First-principles data

compound  symmetry  theory  remark  net magnetic moment [μB per formula unit]
GaSCl  R3m  HSE06+D3  -  0.00
Cu2Al2O5  C2/c  DFT (r2SCAN)  -  0.00
CrVMoO7  P-1  r2SCAN+U  -  0.00
PtIr2TeSe5  Pnma  DFT (r2SCAN)  -  0.00
Ti2GeO5  P-3  r2SCAN+U  -  0.00
CdGa2GeAs4  I-42m  DFT (r2SCAN)  -  0.00
spinel MnCr2S4  Fd-3m  revTPSS  -  1.00
BaPdTe  F-43m  DFT (PBE)  -  0.00
Fe6GaGe  P-6m2  DFT (r2SCAN)  -  15.13
magnesiochromite (MgCr2O4)  -  optB88-vdW  in its own antiferromagnetic order  0.00
Sc2Mo3O12  Pbcn  DFT (r2SCAN)  -  0.00
CoRu3Ni3  Imm2  r2SCAN+rVV10  another spin order may be lower  4.38
Gd2Co3OsGe4  P-4m2  PBE+U  another spin order may be lower  13.33
Mg3B7  P6/m  DFT (r2SCAN)  -  0.00
Hf2VC  P63/mmc  DFT (r2SCAN)  another spin order may be lower  1.60
NbWO4  P21  DFT (r2SCAN)  -  0.00